Simulation summary

According to DFT (r2SCAN), Tb₄IrIn (F4̄3m, cubic) has a number of interstitial electrons per formula unit of 0.04.

According to DFT (r2SCAN), Sr9Ge3N2 (P-3m1) has a number of interstitial electrons per formula unit of 0.42.

According to DFT (r2SCAN), Ca₂Mg₁₅In₂ (R3̄m, rhombohedral) has a number of interstitial electrons per formula unit of 11.78.

At the r2SCAN+rVV10 level, Y2BC (C2/m) shows a number of interstitial electrons per formula unit of 0.11.

At the DFT (r2SCAN) level, Sc8C3O3N (R-3m) shows a number of interstitial electrons per formula unit of 0.71.

At the DFT (r2SCAN) level, LiMgTl (P6₃/mmc, hexagonal) shows a number of interstitial electrons per formula unit of 0.04.

At the DFT (r2SCAN) level, La₁₂Co₆Cu (Im3̄, cubic) shows a number of interstitial electrons per formula unit of 0.58.